Calculated properties

Crystal, Space group, System, Method, Remark, Result
orthorhombic Mg3Ni6Si5, Pmmn, -, DFT (r2SCAN), -, E_f -0.42 eV/atom
hexagonal Sc3Zr3IrTe2, P-62m, -, DFT (r2SCAN), -, reflectivity at 450 nm 47 %; reflectivity at 550 nm 54 %; reflectivity at 633 nm 56 %; reflectivity at 650 nm 56 %
"Im-3m Li(110)/P6/mmm ThIr5(10-10) interface, coincidence cell 4", -, -, r2SCAN+rVV10, -, work of separation 2.83 J m⁻²; shortest nearest-neighbor distance across the interface 2.49 Å; V_CPD -2.35 eV
monoclinic K3NpF6, P21/c, -, hybrid DFT (HSE06), -, theoretical lowest direct bandgap 2.64 eV
Ti3GeO8, C222, "F on O's site, site 8l at 0.25 0.46 0.75", r2SCAN with HSE06 band edges, further charges may be stable, E(0/1+) - E_VBM 3.68 eV; donor ionization energy (0/1+) 0.28 eV
lucabindiite (KAs4O6Cl), -, -, r2SCAN+rVV10 and r2SCAN, -, αe 4.76; electron polaron binding energy Ep 172 meV; electron polaron mass 3.8 m_e; average LO phonon energy 34 meV
FeSi-type osmium monosilicide, P213, -, "the study of doping limits (r2SCAN, against HSE06's band edges)", -, "p-type pinning energy relative to the VBM -0.85 eV; upper limit of the Fermi level under n-type doping, measured down from the CBM 0.36 eV"
orthorhombic Y3GeS6, Cmc21, -, DFT (r2SCAN), -, ⟨V_Bader⟩(Y) 14.8 Å^3; ⟨V_Bader⟩(Ge) 16.8 Å^3; ⟨V_Bader⟩(S) 28.6 Å^3
cubic TaNi3S4, P-43m, -, DFT (r2SCAN), -, theoretical band gap in the presence of spin-orbit coupling 0.00 eV
hexagonal Ca3(BO3)P, P63/mmc, -, DFT (r2SCAN), -, high-frequency edge of the phonon DOS 1373 cm^-1; highest Γ-point LO phonon wavenumber 1353 cm^-1; average phonon frequency ⟨ω⟩ 391 cm^-1; Debye characteristic temperature from the first moment of the phonon spectrum 750 K; largest phonon DOS gap 299 cm^-1; zero-point energy (ZPE) 72.7 meV per atom
amorphous Hf0.54Al0.46O0.81N0.64, -, -, DFT (r2SCAN), a learned potential made the glass, low-frequency dielectric constant 17.769
Sb1.917Rh0.083Te3, R-3m, random alloy, r2SCAN+rVV10, -, mean atomic volume 32.5 A^3/atom
orthorhombic Sc7Ga3N2, Cmmm, -, DFT (r2SCAN), -, B0 102 GPa
rhombohedral Sc4CuAu2Ga, R-3m, -, DFT (r2SCAN), -, mean Bader charge on scandium atoms 1.58 e; mean Bader charge on copper atoms -1.15 e; mean Bader charge on gold atoms -2.02 e; mean Bader charge on gallium atoms -1.12 e
C2/m Pt3Si(10-1) on Pa-3 FeS2(100), -, -, r2SCAN+rVV10 with HSE06 band edges, this method failed a lab check: a barrier's change between two metals on one substrate, Schottky barrier to the conduction band 0.27 eV; Schottky barrier to the valence band 1.97 eV
tetragonal CdZn4S5, I-4, -, the Wannier-Mott model (on r2SCAN's masses and permittivity), by the Wannier-Mott model, theoretical Eb of the optical-gap exciton 0.06 eV
monoclinic NiTi7N8, P21/m, -, DFT (r2SCAN), -, shear modulus of elasticity 106 GPa; elastic modulus 281 GPa
tetragonal CoPd3Pt4, I4/mmm, -, DFT (r2SCAN), -, L* value 88; a* (CIELAB colour) 0.00; CIE b* 3; C* value in CIELAB color space 3
tetragonal SrCu2O4, I41/a, F-for-O substitution (F_O), r2SCAN with HSE06 band edges, -, no. of unpaired electrons for defect charge +1 0.00; no. of unpaired electrons for defect charge 0 1
P42/nmc ZrO2(001) on C2/m Sb2AsS2(20-1), -, -, r2SCAN+rVV10 with HSE06 band edges, -, VBM of ZrO2 relative to Sb2AsS2 -4.15 eV; CBM of ZrO2 relative to Sb2AsS2 0.93 eV
Fe2Sn13, P-1, -, DFT (r2SCAN), -, shear modulus of elasticity 18 GPa; elastic modulus 48 GPa
monoclinic Zn2Sn2As3P, C2, -, "AMSET without the carriers' screening of phonons (r2SCAN's bands fitted to HSE06's, with spin-orbit coupling)", -, "S (AMSET, ne = 10¹⁹ cm⁻³, T = 600 K) -109 μV/K; polar optical phonon scattering rate of electrons in the pure crystal at 600 K 9.9 per ps; fraction of electron scattering due to polar phonons in the pure crystal at 600 K 91 %"
monoclinic RhPt5, C2/m, -, MS-B86bl, -, theoretical bandgap energy 0.00 eV
Ba3NiAu, C2/m, -, r2SCAN+rVV10, -, energy of exfoliation 37.4 meV/Å^2; layer exfoliation energy (ΔE_exf) 195 meV per atom; layer thickness between outermost atomic planes 3.97 Å; center-to-center distance between adjacent layers in the bulk 7.55 Å; shortest interlayer contact 4.25 Å